Simulation summary

When I on Se's site in BiSiSe3 [R-3] is calculated with r²SCAN+rVV10 with HSE06 band edges (remark: further charges may be stable), the transition level above valence band (+1/-1) is 0.96 eV and the transition level below conduction band (+1/-1) is 0.34 eV.